Computed values

formula; space group; theory; result
AuC2Ta3; P6_3/mmc; DFT (r2SCAN); "ε″ (interband, 3 eV) 13; ε″ (interband, 5 eV) 11"
InIr2RhSn2Y3; Amm2; DFT (r2SCAN); "ε″ (interband, 0.5 eV) 50; ε″ (interband, 0.75 eV) 30; ε″ (interband, 1 eV) 31; ε″ (interband, 1.25 eV) 18; ε″ (interband, 1.5 eV) 20; ε″ (interband, 2 eV) 13"
ordered Sr2Sb0.5As0.5; P4/mmm; r²SCAN+rVV10; "ε″ (interband, 0.5 eV) 1.9; ε″ (interband, 0.75 eV) 0.82; ε″ (interband, 1 eV) 0.35; ε″ (interband, 1.25 eV) 1.1; ε″ (interband, 1.5 eV) 2.3; ε″ (interband, 2 eV) 2.8"
Cu6LaMg6; Immm; DFT (r2SCAN); "ε″ (interband, 3 eV) 7.5; ε″ (interband, 5 eV) 4.3"
BaPtSn; C2/m; DFT (r2SCAN); "ε″ (interband, 0.5 eV) 38; ε″ (interband, 0.75 eV) 26; ε″ (interband, 1 eV) 27; ε″ (interband, 1.25 eV) 19; ε″ (interband, 1.5 eV) 16; ε″ (interband, 2 eV) 11"
Al15Au3Cu2Y5; I4mm; DFT (r2SCAN); "ε″ (interband, 3 eV) 18; ε″ (interband, 5 eV) 6.7"
C2NO3Zr6; C2/m; DFT (r2SCAN); "ε″ (interband, 3 eV) 4.4; ε″ (interband, 5 eV) 2.9"
InMn2Ni9; P4/mmm; DFT (r2SCAN); "ε″ (interband, 0.5 eV) 44; ε″ (interband, 0.75 eV) 38; ε″ (interband, 1 eV) 33; ε″ (interband, 1.25 eV) 32; ε″ (interband, 1.5 eV) 27; ε″ (interband, 2 eV) 25"
YbZn13; Fm-3c; DFT (r2SCAN); "ε″ (interband, 3 eV) 21; ε″ (interband, 5 eV) 3.6"
AuGa4RhY2; Amm2; DFT (r2SCAN); "ε″ (interband, 3 eV) 15; ε″ (interband, 5 eV) 9.6"